Calculated properties

orthorhombic O8Si2TiW (Imm2) was studied in GGA-PBEsol (remark: doubtful: the cell and its end members may not have kept one structure), where its alloy formation enthalpy from the I41md parent compounds WSiO4 and TiSiO4 equals -8.648 meV per atom.